{"formula": "Ba3SrAu4Sn2", "sg": "C2", "xc": "r²SCAN", "density of states within about 0.4 eV of the Fermi level [states/eV per atom]": 0.343, "highest zone-centre vibration of the computed cell [cm⁻¹]": 117.0, "energy of mixing from Ba2Au2Sn and Sr2Au2Sn in the Immm structure [meV/atom]": 6.468}
{"formula": "tetragonal MgIn2Ga9", "sg": "P4/mmm, No. 123", "case": "point defect In_{Ga}⁰ (site 1 of 4), 24-atom cell", "xc": "HSE", "density of states within about 0.4 eV of the Fermi level [states/eV per atom]": 0.366}
{"formula": "hexagonal SrPdAu4", "sg": "P-6m2, No. 187", "xc": "GGA-PBEsol", "density of states within about 0.4 eV of the Fermi level [states/eV per atom]": 0.268}
{"formula": "tetragonal La4Ge2As", "sg": "I-42d, No. 122", "case": "point defect Sb_{As}, 1 in 4", "xc": "r²SCAN", "density of states within about 0.4 eV of the Fermi level [states/eV per atom]": 0.713}
{"formula": "Pb8Si7C", "sg": "R3m", "case": "on the lattice of Sn8Si7C", "xc": "r²SCAN", "density of states within about 0.4 eV of the Fermi level [states/eV per atom]": 0.173}
{"formula": "monoclinic Y6AsBi3Sb2", "sg": "C2, No. 5", "case": "+3% uniaxial strain along [100], other dimensions held", "xc": "GGA-PBEsol", "density of states within about 0.4 eV of the Fermi level [states/eV per atom]": 0.183, "energy relative to the unstrained cell [meV/atom]": 7.891, "uniaxial stress, positive in tension [GPa]": 3.042}
{"formula": "tetragonal RhCu2Al3", "sg": "P4/mmm, No. 123", "case": "point defect Si_{Al} (next to 6 Al, 4 Cu and 4 Rh), 1 in 12", "xc": "r2SCAN-L", "density of states within about 0.4 eV of the Fermi level [states/eV per atom]": 0.337}
{"formula": "Ag5Al", "sg": "Cm", "case": "Sn substituting for Al, 1 in 6", "xc": "HSE", "density of states within about 0.4 eV of the Fermi level [states/eV per atom]": 0.223}
{"formula": "trigonal Zr3IrCo2", "sg": "P-3m1, No. 164", "xc": "GGA-PBEsol", "remark": "not the ground state", "density of states within about 0.4 eV of the Fermi level [states/eV per atom]": 0.966, "spin polarisation near the Fermi level [%]": -4.68, "largest spin moment on one atom [μB]": 1.061}
{"formula": "A15 V3Pd", "sg": "Pm-3n", "xc": "revTPSS", "density of states within about 0.4 eV of the Fermi level [states/eV per atom]": 1.349}
{"formula": "tetragonal Sc3HfAg4", "sg": "I4/mmm, No. 139", "case": "I4/mmm order with 50% unlike pairs", "xc": "TM", "density of states within about 0.4 eV of the Fermi level [states/eV per atom]": 1.072}
{"formula": "monoclinic Ru10CuRh5Pt4", "sg": "Pm, No. 6", "case": "close pair", "xc": "r²SCAN", "density of states within about 0.4 eV of the Fermi level [states/eV per atom]": 1.110, "interaction energy of the pair (negative for attraction) [eV]": 0.063}
{"formula": "rhombohedral Sc8C4N", "sg": "R-3m, No. 166", "xc": "HLE17", "remark": "doubtful: the average over energy may be far from the value at the Fermi level itself, and can even change the other way", "density of states within about 0.4 eV of the Fermi level [states/eV per atom]": 0.603}
{"formula": "La5Ir2Sb", "sg": "Fmmm", "xc": "HISS", "density of states within about 0.4 eV of the Fermi level [states/eV per atom]": 0.697}
{"formula": "YWO4", "sg": "C2/c", "case": "neutral H interstitial, 24-atom cell", "xc": "BLYP", "density of states within about 0.4 eV of the Fermi level [states/eV per atom]": 0.314}
{"formula": "Mg2Ni3Si Laves phase", "case": "point defect Mg_{Ni}⁰, 24-atom cell", "xc": "rev-vdW-DF2", "density of states within about 0.4 eV of the Fermi level [states/eV per atom]": 0.421}
{"formula": "TiSeS", "sg": "P-4m2", "case": "2 + 2 superlattice", "xc": "GGA-PBEsol", "density of states within about 0.4 eV of the Fermi level [states/eV per atom]": 0.299}
{"formula": "orthorhombic FeCo2Ir2ZnGa2", "sg": "Imma, No. 74", "xc": "GGA-PBEsol", "density of states within about 0.4 eV of the Fermi level [states/eV per atom]": 0.477, "spin polarisation near the Fermi level [%]": -11.66, "largest spin moment on one atom [μB]": 2.869, "energy relative to the P4mm order [meV/atom]": 7.904}
{"formula": "monoclinic ordered GeS0.5Se1.5", "sg": "C2/m, No. 12", "xc": "DFT-LDA", "density of states within about 0.4 eV of the Fermi level [states/eV per atom]": 0.311}
{"formula": "orthorhombic NiAg8In5", "sg": "Amm2, No. 38", "xc": "WC", "density of states within about 0.4 eV of the Fermi level [states/eV per atom]": 0.344}
{"formula": "triclinic Ag3As2O8", "sg": "P-1, No. 2", "case": "point defect V_{Ag}⁰ (4-fold site), 26-atom cell", "xc": "DFT-LDA", "density of states within about 0.4 eV of the Fermi level [states/eV per atom]": 0.330}
{"formula": "AgSn2Sb3", "sg": "Cc", "case": "neutral Sb vacancy (site 3 of 3), 36-atom cell", "xc": "optB88-vdW", "density of states within about 0.4 eV of the Fermi level [states/eV per atom]": 0.250}
{"formula": "cubic ZnIn2", "sg": "Fm-3m, No. 225", "case": "point defect Sn_{In}, 1 in 16", "xc": "vdW-DF-cx", "remark": "doubtful", "density of states within about 0.4 eV of the Fermi level [states/eV per atom]": 0.320}
{"formula": "tetragonal Ti4BTe2", "sg": "I4/m, No. 87", "case": "point defect B_{i}⁰, 28-atom cell", "xc": "r²SCAN", "density of states within about 0.4 eV of the Fermi level [states/eV per atom]": 0.655}
{"formula": "L12 CrPd3", "sg": "Pm-3m, No. 221", "xc": "r2SCAN+rVV10", "density of states within about 0.4 eV of the Fermi level [states/eV per atom]": 1.081, "largest spin moment on one atom [μB]": 3.534}
{"formula": "hexagonal Ni8PdAu3", "sg": "P-6m2, No. 187", "xc": "DFT-LDA", "density of states within about 0.4 eV of the Fermi level [states/eV per atom]": 1.815, "spin polarisation near the Fermi level [%]": -45.38, "largest spin moment on one atom [μB]": 0.600}
{"formula": "tetragonal Y2RuNi3P4", "sg": "P-4m2, No. 115", "case": "point defect P_{i}⁰, 30-atom cell", "xc": "GGA-PBEsol", "density of states within about 0.4 eV of the Fermi level [states/eV per atom]": 0.424}
{"formula": "orthorhombic Ti2FeIr2PdZnGa", "sg": "I212121, No. 24", "xc": "HISS", "density of states within about 0.4 eV of the Fermi level [states/eV per atom]": 0.278, "spin polarisation near the Fermi level [%]": 24.93, "largest spin moment on one atom [μB]": 2.703}
{"formula": "triclinic HfZrTiTe3S3", "sg": "P1, No. 1", "xc": "BEEF-vdW", "density of states within about 0.4 eV of the Fermi level [states/eV per atom]": 0.319, "energy of mixing from HfZrTiS6 and HfZrTiTe6 in the P312 structure [meV/atom]": 9.664}
{"formula": "trigonal CoNiCu2", "sg": "P3m1, No. 156", "xc": "r²SCAN", "density of states within about 0.4 eV of the Fermi level [states/eV per atom]": 0.698, "spin polarisation near the Fermi level [%]": -57.33, "largest spin moment on one atom [μB]": 1.970}
{"formula": "tetragonal Nb4Si3GeS4", "sg": "I-42m, No. 121", "case": "on the lattice of Nb4Si3GeSe4", "xc": "r2SCAN+rVV10", "density of states within about 0.4 eV of the Fermi level [states/eV per atom]": 0.382}
{"formula": "tetragonal LaYC4", "sg": "P4/mmm, No. 123", "case": "1 + 1 superlattice", "xc": "HSE", "density of states within about 0.4 eV of the Fermi level [states/eV per atom]": 0.248}